According to r2SCAN, Fe₄Co₂SnSi in P4̄m2, tetragonal has a cell volume V of 96.72 Å³, a number of formula units Z of 1 and a volume per atom of 12.09 Å³.

According to r2SCAN, LaAm₃N₄ in Cmmm, orthorhombic has a unit cell volume of 260.5 Å³ and a number of formula units Z of 2.